Simulation summary

Crystal	Symmetry	Theory	Theoretical VBM–CBM gap [eV]
orthorhombic FeAgKSe₂	Cccm, #66	DFT-r2SCAN	1.02
orthorhombic Rh₄YNaB₄	F222, #22	DFT-r2SCAN	0.00